formula & space group & system & method & remark & result \\
\hline
CdTe4Zn3 & P-43m & Zn monovacancy & r2SCAN+rVV10 with HSE06 band edges & further charges may be stable & number of unpaired electrons per defect of charge -1 1; number of unpaired electrons per defect of charge -2 0.00 \\
C6H4Cl2CuN2S & P2_1/m & - & r2SCAN+rVV10 & - & hole eff. mass (a direction) 0.98 m_0; hole effective mass along [010] 31 m_0; effective mass of holes along c* 47 m_0 \\
Cl14FeZr6 & Cmce & 300 K & r2SCAN+rVV10 & - & phonon frequency below which 50% of the heat is carried 27 cm⁻¹; phonon frequency below which 90% of the heat is carried 54 cm⁻¹ \\
MgNi14Ta & P4/mmm & - & DFT (r2SCAN) & - & atomic volume 11.2 Å3/atom \\